Computed values

At the r2SCAN level, LaNiAlN (P4/nmm) shows a field gradient Vzz (N) of -0.83 ×10²¹ V/m², a field gradient's asymmetry (N) of 0.00, a quadrupole coupling size (N) of 0.410 MHz and a highest NQR line (N) of 0.307 MHz.
At the r2SCAN level, As4Cr3Ni (P2/m, monoclinic) shows a field gradient Vzz (Ni) of 0.78 ×10²¹ V/m², a field gradient's asymmetry (Ni) of 0.82, a quadrupole coupling size (Ni) of 3.04 MHz and a highest NQR line (Ni) of 1.68 MHz.
At the r2SCAN level, Pt9Zn2Zr (P4/mmm, tetragonal) shows a field gradient Vzz (Zr) of -0.71 ×10²¹ V/m², a field gradient's asymmetry (Zr) of 0.00, a quadrupole coupling size (Zr) of 3.02 MHz, a highest NQR line (Zr) of 0.906 MHz, a field gradient Vzz (Zn) of 0.25 ×10²¹ V/m² and a field gradient's asymmetry (Zn) of 0.00.
According to r2SCAN, bridgmanite (magnesium metasilicate) has a field gradient Vzz (Mg) of -1.30 ×10²¹ V/m², a field gradient's asymmetry (Mg) of 0.47, a quadrupole coupling size (Mg) of 6.25 MHz, a highest NQR line (Mg) of 1.80 MHz, a field gradient Vzz (Si) of -0.42 ×10²¹ V/m² and a field gradient's asymmetry (Si) of 0.74.
At the r2SCAN level, Au2Ca3Mg2P4 (P-3m1, trigonal) shows a field gradient Vzz (Mg) of 0.26 ×10²¹ V/m², a field gradient's asymmetry (Mg) of 0.00, a quadrupole coupling size (Mg) of 1.27 MHz and a highest NQR line (Mg) of 0.381 MHz.
At the r2SCAN level, CsF8I (P4/nmm, tetragonal) shows a field gradient Vzz (Cs) of 6.64 ×10²¹ V/m², a field gradient's asymmetry (Cs) of 0.00, a quadrupole coupling size (Cs) of 0.551 MHz, a highest NQR line (Cs) of 0.118 MHz, a field gradient Vzz (I) of 3.14 ×10²¹ V/m² and a field gradient's asymmetry (I) of 0.00.
At the r2SCAN+rVV10 level, AuBaBi2Rh (P21/m, monoclinic) shows a field gradient Vzz (Ba) of 1.86 ×10²¹ V/m², a field gradient's asymmetry (Ba) of 0.54, a quadrupole coupling size (Ba) of 10.6 MHz, a highest NQR line (Ba) of 5.56 MHz, a field gradient Vzz (Rh) of -1.63 ×10²¹ V/m² and a field gradient's asymmetry (Rh) of 0.21.
According to r2SCAN+rVV10, Ca3LaSe4 (I4/mmm) has a field gradient Vzz (La) of 2.08 ×10²¹ V/m², a field gradient's asymmetry (La) of 0.00, a quadrupole coupling size (La) of 10.4 MHz and a highest NQR line (La) of 2.22 MHz.
According to r2SCAN, Y3Pd2AgIn3 (P-62m) has a field gradient Vzz (Y) of 3.54 ×10²¹ V/m², a field gradient's asymmetry (Y) of 0.28, a field gradient Vzz (Pd) of 15.6 ×10²¹ V/m², a field gradient's asymmetry (Pd) of 0.00, a quadrupole coupling size (Pd) of 249 MHz and a highest NQR line (Pd) of 74.7 MHz.
According to r2SCAN, ordered BaMg0.5Zn0.5 (P4/mmm, tetragonal) has a field gradient Vzz (Ba) of -0.34 ×10²¹ V/m², a field gradient's asymmetry (Ba) of 0.89, a quadrupole coupling size (Ba) of 1.91 MHz, a highest NQR line (Ba) of 1.07 MHz, a field gradient Vzz (Mg) of -0.24 ×10²¹ V/m² and a field gradient's asymmetry (Mg) of 0.00.
At the r2SCAN level, CoFe3 (Cmme, orthorhombic) shows a field gradient Vzz (Co) of -1.25 ×10²¹ V/m², a field gradient's asymmetry (Co) of 0.23, a quadrupole coupling size (Co) of 12.7 MHz and a highest NQR line (Co) of 2.70 MHz.
At the r2SCAN+U level, AgF9K3Ni2 (C2/m, monoclinic) shows a field gradient Vzz (Ag) of -19.2 ×10²¹ V/m², a field gradient's asymmetry (Ag) of 0.05, a field gradient Vzz (Ni) of -1.62 ×10²¹ V/m², a field gradient's asymmetry (Ni) of 0.02, a quadrupole coupling size (Ni) of 6.34 MHz and a highest NQR line (Ni) of 3.17 MHz.
According to r2SCAN, Sc4SiSb (P21/m) has a field gradient Vzz (Si) of 2.88 ×10²¹ V/m², a field gradient's asymmetry (Si) of 0.55, a field gradient Vzz (Sb) of 15.0 ×10²¹ V/m², a field gradient's asymmetry (Sb) of 0.33, a quadrupole coupling size (Sb) of 197 MHz and a highest NQR line (Sb) of 58.0 MHz.
At the r2SCAN level, AgAl2Mg (Cmcm, orthorhombic) shows a field gradient Vzz (Mg) of 1.47 ×10²¹ V/m², a field gradient's asymmetry (Mg) of 0.85, a quadrupole coupling size (Mg) of 7.07 MHz, a highest NQR line (Mg) of 1.92 MHz, a field gradient Vzz (Ag) of -2.79 ×10²¹ V/m² and a field gradient's asymmetry (Ag) of 0.42.
According to r2SCAN+rVV10, As2Sr4Te (Fd-3m, cubic) has a field gradient Vzz (Sr) of -2.23 ×10²¹ V/m², a field gradient's asymmetry (Sr) of 0.00, a quadrupole coupling size (Sr) of 16.5 MHz, a highest NQR line (Sr) of 2.74 MHz, a field gradient Vzz (As) of -4.11 ×10²¹ V/m² and a field gradient's asymmetry (As) of 0.00.
According to r2SCAN, Au2Pd4Ti (C2/m, monoclinic) has a field gradient Vzz (Ti) of 0.50 ×10²¹ V/m², a quadrupole coupling size (Ti) of 2.97 MHz and a highest NQR line (Ti) of 0.636 MHz.
At the r2SCAN level, GeRuTb (Pnma, orthorhombic) shows a field gradient Vzz (Ru) of 7.06 ×10²¹ V/m², a field gradient's asymmetry (Ru) of 0.16, a quadrupole coupling size (Ru) of 78.5 MHz, a highest NQR line (Ru) of 23.4 MHz, a field gradient Vzz (Ge) of 5.73 ×10²¹ V/m² and a field gradient's asymmetry (Ge) of 0.31.
According to r2SCAN, PaVO4F (C2/m) has a field gradient Vzz (V) of -6.15 ×10²¹ V/m², a field gradient's asymmetry (V) of 0.51, a quadrupole coupling size (V) of 7.73 MHz, a highest NQR line (V) of 1.61 MHz, a field gradient Vzz (F) of 4.15 ×10²¹ V/m² and a field gradient's asymmetry (F) of 0.18.
According to r2SCAN, PPd2Pt4Y2 (I4/mmm, tetragonal) has a field gradient Vzz (Y) of -2.38 ×10²¹ V/m², a field gradient's asymmetry (Y) of 0.00, a field gradient Vzz (P) of 0.10 ×10²¹ V/m² and a field gradient's asymmetry (P) of 0.00.
According to r2SCAN+U, potassium nickel phosphate (KNiPO4) (Pna21, orthorhombic) has a field gradient Vzz (K) of 2.76 ×10²¹ V/m², a field gradient's asymmetry (K) of 0.46, a quadrupole coupling size (K) of 4.02 MHz, a highest NQR line (K) of 2.08 MHz, a field gradient Vzz (Ni) of 5.83 ×10²¹ V/m² and a field gradient's asymmetry (Ni) of 0.38.
According to r2SCAN+U, GeNiO6Sc2 (R3, rhombohedral) has a field gradient Vzz (Ni) of -0.022 ×10²¹ V/m², a field gradient's asymmetry (Ni) of 0.00, a quadrupole coupling size (Ni) of 0.087 MHz, a highest NQR line (Ni) of 0.043 MHz, a field gradient Vzz (Ge) of 0.72 ×10²¹ V/m² and a field gradient's asymmetry (Ge) of 0.00.
At the r2SCAN level, ZnBeS2 (I-42d) shows a field gradient Vzz (Zn) of 1.37 ×10²¹ V/m², a field gradient's asymmetry (Zn) of 0.00, a quadrupole coupling size (Zn) of 4.03 MHz, a highest NQR line (Zn) of 1.21 MHz, a field gradient Vzz (Be) of -0.04 ×10²¹ V/m² and a field gradient's asymmetry (Be) of 0.00.
According to r2SCAN+U+rVV10, Br6InRbV (P-31c, trigonal) has a field gradient Vzz (Rb) of -2.86 ×10²¹ V/m², a field gradient's asymmetry (Rb) of 0.00, a quadrupole coupling size (Rb) of 9.25 MHz, a highest NQR line (Rb) of 4.62 MHz, a field gradient Vzz (In) of 0.46 ×10²¹ V/m² and a field gradient's asymmetry (In) of 0.08.
At the r2SCAN level, TiNbAs (Pmmn) shows a field gradient Vzz (Ti) of -5.78 ×10²¹ V/m², a field gradient's asymmetry (Ti) of 0.07, a quadrupole coupling size (Ti) of 34.5 MHz, a highest NQR line (Ti) of 7.40 MHz, a field gradient Vzz (Nb) of 2.57 ×10²¹ V/m² and a field gradient's asymmetry (Nb) of 0.33.